Crystal & Symmetry & Theory & Conventional cell volume [Å³] & Number of formula units Z \\
\hline
sodium chromium zirconium selenide (Na$_{2}$CrZrSe$_{4}$) & P2/m & DFT (r2SCAN) & 179.1 & 1 \\
TbNi3Ga2 & P6/mmm & DFT (r2SCAN) & 263.9 & 3 \\